Crystal & Space group & System & Theory & Remark & Result & experiment \\
\hline
Na₂ZnPt₂O₆ & C2/m & - & DFT-r2SCAN & - & average partial charge on sodium by Bader partitioning 0.88 e; average partial charge on zinc by Bader partitioning 1.32 e; average partial charge on platinum by Bader partitioning 1.54 e; average partial charge on oxygen by Bader partitioning -1.03 e & - \\
Cu2CdSiSe3.583S0.417 & Pmn21 & random alloy & DFT-HSE06 & - & calculated Eg (with SOC) 1.63 eV; calculated band gap bowing parameter 0.07 eV & - \\
Au₂InGaO₄ & Pmma & - & DFT-r2SCAN & without LO-TO splitting & top zone-centre optical mode 690 cm^-1 & - \\
Bi₂Ge₂Te₅ & R3m & holes & HSE06 + spin-orbit coupling & - & absolute Seebeck coefficient S(T = 300 K) at doping level N = 1e+18 cm⁻³ 51 uV/K; absolute Seebeck coefficient S(T = 300 K) at doping level N = 1e+19 cm⁻³ 61 uV/K; absolute Seebeck coefficient S(T = 300 K) at doping level N = 1e+20 cm⁻³ 37 uV/K & - \\
Sn2CN4 & Aea2 & - & BLYP & - & calculated direct gap Eg,dir 1.346 eV & - \\
Au₂PdSn & P4/mmm & - & DFT-r2SCAN & - & smallest gold–gold separation d_min 2.88 Å; Pd–Sn nearest-neighbor distance 2.88 Å & - \\
film of tantalum dioxide (110) on lead fluoride (111) & - & - & r2SCAN+rVV10 & - & minimum interfacial distance 2.02 Å; interface dipole barrier 0.720 eV & - \\
Ca₆La₂Mn₇CrO₂₄ & P1̄ & - & r2SCAN+U & - & chromium site moment -2.34 μB & - \\
AuPS₂ & Pm & temperature: 600 K & r2SCAN+rVV10 & - & heat-carrier mean free path (median) 11 nm; median velocity of the phonons responsible for heat conduction 3.2 km s⁻¹; median lifetime of heat-carrying phonons 2.8 ps & - \\
CuMnVS4 & Imma & - & DFT-r2SCAN & - & net magnetization 0.49 T; P(EF) 100 % & - \\
Ba₂NiZn₃Ge₄ & P4̄m2 & - & DFT-r2SCAN & - & worst-axis ρ0λ 46.2 ×10⁻¹⁶ Ω m² & - \\
Ti₃Sn₂O₁₀ & Cmm2 & (100) facet, 5 O termination above Ti₆Sn₄O₁₀ & DFT-r2SCAN & - & occupied surface-state energy relative to the VBM 0.12 eV; directionally averaged tensile surface stress 1.0 N/m & - \\
MnIr₆Al₅ & Cmmm & (010) facet, Ir₂Al₂ termination above MnIr₂Al & DFT-r2SCAN & - & workfunction 5.13 eV & - \\
GaAlS₃ & Cc & - & SOGGA11-X & - & calculated direct gap Eg,dir 5.287 eV & - \\
Tl2Pd3Se4 & Fmmm & In substituting for Tl, 1 in 8 & DFT-HSE06 & doubtful: it includes the strain energy of another functional's geometry & substitution energy E_sub 0.40 eV & - \\
Ni₃Au₂Zn₄ & C2/m & - & DFT-r2SCAN & - & worst-axis ρ0λ 13.6 ×10⁻¹⁶ Ω m² & - \\
PdAgCu₄Sn₂ & Pm & V_Sn⁰ (site 2 of 2), 32-atom supercell, elemental reference states & PET-OMat-S (machine-learned potential) & - & defect formation energy 1.66 eV & - \\
Sc2SiGeTe6 & R3 & - & HSE06+D3(BJ) & - & calculated direct gap Eg,dir 1.516 eV; direction-averaged hole mass mh (harmonic mean) 0.322 m_e; GH 23.67 GPa; polycrystalline Young's modulus (Hill) 57.57 GPa; c11 88.39 GPa; c12 18.93 GPa & - \\
Nb₂Ru₂In & Cmcm & - & DFT-r2SCAN & - & Nb–Ru nearest-neighbor distance 2.65 Å; Ru–In nearest-neighbor distance 2.76 Å; smallest niobium–niobium separation d_min 2.77 Å & - \\
tungsten disulfide (0001)/hexagonal cadmium sulfide (0001)A heterojunction & - & - & r2SCAN+rVV10 with HSE06 band edges & - & VBM of the film relative to the substrate 0.367 eV; CBM of the film relative to the substrate -0.320 eV & - \\
wurtzite lithium chloride & - & - & DFT-r2SCAN & - & formation enthalpy -2.07 eV atom⁻¹ & LiCl (NaCl structure, Fm-3m): formation enthalpy = -96 kcal/mol (298 K) \\
Zn4BeS5 & I-4m2 & Al on Zn's site, site 4e at 0 0 0.2 & DFT-HSE06 & further charges may be stable & transition level (+/-) above Ev 3.68 eV; transition level (+/-) below Ec 0.08 eV & - \\
CaScPt₂ & P4/mmm & - & DFT-r2SCAN & - & ħω_ph at 50% of cumulative ρ(77 K) 7.6 meV & - \\
Sc₅Ru₄In & P4/mmm & - & DFT-r2SCAN & - & shear modulus 54.9 GPa; Young's modulus of elasticity 143 GPa; Poisson's ratio 0.31; mass density 7.05 g/cm³; bulk modulus −V(∂P/∂V) 122 GPa; universal anisotropic index 0.29 & - \\